Computed values

LiHg2InSe2S2 (space group P-4), biaxially strained by +2% in the (001) plane by DFT (r2SCAN) => mean electron mass 0.14 electron masses
Ba3Mg2CdO6 (space group C2) by DFT-PBEsol => mean electron mass 0.43 electron masses
LiCePo2 (space group R-3m) by r²SCAN+rVV10 => mean electron mass 13.00 electron masses
B5P2AsBi2 (space group P1) by hybrid DFT (HSE06) => mean electron mass 0.26 electron masses